When a hydrogen interstitial defect in 1T-PtS<sub>2</sub> (space group P-3m1, no. 164) (growth conditions giving the lowest defect formation energy) is calculated with r2SCAN+rVV10 with HSE06 band edges (remark: further charges may be stable), the formation energy with the Fermi level at midgap is 1.46 eV.
We ran DFT (PBEsol) on tetragonal AlO<sub>6</sub>Pb<sub>2</sub>Ta (space group P4/mmm, no. 123) and found that its E<sub>form</sub> is -2.31 eV per atom.
When a substitutional vanadium impurity at the zinc site in monoclinic HgSe<sub>3</sub>Zn<sub>2</sub> (space group Cc, no. 9) (4a (0.0, 0.42, 0.0)) is calculated with hybrid DFT (HSE06), the (+/0) donor level above the valence band is 1.19 eV and the (+/0) donor level below the conduction band is 0.25 eV.
We ran DFT (r2SCAN) on trigonal AlBa<sub>2</sub>Cu<sub>2</sub>F<sub>11</sub> (space group P3<sub>2</sub>, no. 145) and found that its closest Al–F contact distance is 1.77 Å, its closest Cu–F contact distance is 1.88 Å and its closest Ba–F contact distance is 2.66 Å.
When tetragonal AgLu<sub>2</sub>Pd (space group P4/mmm, no. 123) is calculated with DFT (PBEsol) (remark: without LO-TO splitting), the ω<sub>max</sub>(Γ) is 128 cm⁻¹.
When a substitutional nitrogen impurity at the sulfur site in monoclinic BS<sub>2</sub> (space group P2<sub>1</sub>/c, no. 14) (crystallographic site 4e, x/a = 0.24, y/b = 0.03, z/c = 0.27) is calculated with r2SCAN+rVV10 with HSE06 band edges, the ZPL position for electron capture by a center of charge 0 is 2.04 eV, the reorganisation energy λ for electron capture by a centre of charge 0 is 0.14 eV, the mean phonon energy of the q → q − 1 electron-capture transition with q = 0 is 66 meV, the classical barrier for electron capture by multiphonon emission at a center of charge 0 is 6.43 eV, the emission peak energy for radiative electron capture in charge state 0 is 1.90 eV and the emission FWHM at 300 K for electron capture in charge state 0 is 0.25 eV.
When monoclinic As<sub>3</sub>P<sub>2</sub>SbY<sub>6</sub> (space group C2/m, no. 12) is calculated with DFT (r2SCAN), the real part ε<sub>1</sub> of the complex permittivity for 633 nm light is 8.1 and the ε″(633 nm) is 10.
We ran hybrid DFT (HSE06) on a substitutional rhodium impurity at the silicon site in SiN glass (atomic ratio Si:N = 42.9:57.1) (mean value for the sites sampled) (remark: this method missed its lab check in oxides; a learned potential made the glass) and found that its vertical trap level above the valence band edge for q = -1 → 0 is 0.69 eV, its vertical CTL (-1 → 0) depth from the CBM is 3.52 eV, its vertical trap level above the valence band edge for q = -1 → -2 is 3.51 eV, its vertical CTL (-1 → -2) depth from the CBM is 0.70 eV, its vertical trap level above the valence band edge for q = -2 → -1 is 1.38 eV and its vertical CTL (-2 → -1) depth from the CBM is 2.84 eV.